[PET-OMat-S (machine-learned potential)] TiCoGe (space group P-62m), +1.2% biaxial strain in the (0001) plane: lowest optical phonon frequency at Γ (imaginary shown as negative) = 13.45 cm⁻¹
[DFT-r2SCAN] Sn0.619Zr0.381O2 (space group P4_2/mnm, No. 136), substitutionally disordered alloy: enthalpy of mixing = 18.6 meV per atom, solid-solution interaction parameter W = 0.236 eV per shared site, volumetric mass density = 6.26 g/cm^3, volume in excess of the Vegard's law prediction = 0.2 %
[r2SCAN+U+rVV10] Rb2WCl6 (space group C2/m): root mean square displacement (RMSD) of Cl along the crystallographic a axis at 298 K = 0.185 Å, square root of the b-axis mean-square displacement of Cl at 298 K = 0.170 Å, u_rms,∥c(Cl, 298 K) = 0.176 Å
[r2SCAN+U] tetragonal TiTaO4 (space group I4_1md, No. 109): specific heat capacity at 300 K = 0.389 J/g·K
[PBEsol+DMFT] Hf2Ti2CN (space group Cmmm): largest screened d-shell local moment in the paramagnetic phase = 0.085 μ_B, max. instantaneous d moment = 1.563 μ_B, QP mass enhancement = 1.123
[r2SCAN+rVV10] monoclinic Pb6Se5S (space group C2/m, No. 12): electron effective mass m* = 0.17 m0
[DFT-r2SCAN] BiZrTaO6 (space group P-31c): bulk modulus B0 = 147 GPa
[r2SCAN+U] triclinic Sr2ScMoO6 (space group P-1, No. 2): modulus of the scandium nuclear quadrupole coupling e²Qq/h = 9.34 MHz, frequency of the uppermost Sc NQR line = 1.96 MHz, zz component of the Mo electric-field-gradient tensor in its principal axis system = 6.91 ×10²¹ V/m², Mo quadrupolar asymmetry parameter ηQ = 0.19, modulus of the molybdenum nuclear quadrupole coupling e²Qq/h = 3.68 MHz, frequency of the uppermost Mo NQR line = 1.09 MHz
[optB88-vdW] tetragonal YBiO2I2 (space group P4mm, No. 99): formation enthalpy = -2.25 eV per atom
[DFT-r2SCAN] Ta2Si (space group I4/mcm), Si and Ta on each other's sites, charge: 0: formation energy of a close antisite pair = 4.94 eV
[r2SCAN+U] trigonal PbCrNbO6 (space group P-31c, No. 163): absolute local spin moment on Cr including SOC = 2.34 μ_B
[r2SCAN+rVV10] cubic beryllium sulfide (111)B on a trigonal CaZn2P2(0001) substrate: interface separation energy = 0.993 J/m², shortest nearest-neighbour distance across the interface = 2.33 Å, interface dipole = 0.715 eV